Computed values

When CsGdO2 in R-3m is calculated with r2SCAN meta-GGA, the calculated band gap E_g is 2.94 eV. When trigonal Ti4In2CN in P-3m1 is calculated with DFT (PBEsol), the calculated band gap E_g is 0.00 eV. When rhombohedral BeZnSeTe in R3m is calculated with WC, the calculated band gap E_g is 1.39 eV. We ran MS2 on trigonal SrBi2O6 in P-31m (in the unit cell of SrSb2O6) and found that its calculated band gap E_g is 2.40 eV. In experiments on unstrained SrBi2O6 (P-31m), the optical gap is 1.93 eV (diffuse reflectance).